* Fe2CoIr9 (#123): r2SCAN meta-GGA largest sphere-integrated spin magnetic moment 3.24 μB
* LiMgIrO4 (#74): r2SCAN meta-GGA largest sphere-integrated spin magnetic moment 0.82 μB, energy change from the most favourable altermagnetic order to the most favourable competing order -24 meV per magnetic atom
* Fr3Am(PO4)2 (#164): r2SCAN meta-GGA largest sphere-integrated spin magnetic moment 5.46 μB
* V2MnIr2CuAl2 (#115): r2SCAN meta-GGA largest sphere-integrated spin magnetic moment 3.23 μB
* BaCuP2O7 (#2): r2SCAN meta-GGA largest sphere-integrated spin magnetic moment 0.72 μB
* EuCd (#221): r2SCAN meta-GGA largest sphere-integrated spin magnetic moment 6.97 μB
* MnIBr (#14): r2SCAN+U+rVV10 largest sphere-integrated spin magnetic moment 4.56 μB, energy change from the most favourable altermagnetic order to the most favourable competing order -2.7 meV per magnetic atom
* NiPtCl6 (#163): r2SCAN+U+rVV10 largest sphere-integrated spin magnetic moment 1.67 μB